| compound | space group | functional | mean linear expansion coefficient α at 300 K [ppm/°C] | average Grüneisen parameter at 300 K | molar heat capacity at constant pressure and 300 K [J/(mol K)] | 298.15 K entropy [J/(mol K)] | expt. |
|---|---|---|---|---|---|---|---|
| zinc-blende OZn | - | PET-OMAD-S (machine-learned potential) | 3.515 | 0.531 | 40.44 | 45.60 | OZn (P63mc): linear thermal expansion coefficient = 4 10⁻⁶/K (average coefficient), Grüneisen parameter = 0.81; OZn (wurtzite, P63mc): heat capacity = 40.2 J/(mol K) (298 K); OZn (zincite, P63mc): standard entropy = 43.9 J/(mol K) (298 K) |
| Cd3Se4Zn | #215 | PBEsol | 5.032 | 0.560 | 192.24 | 330.96 | - |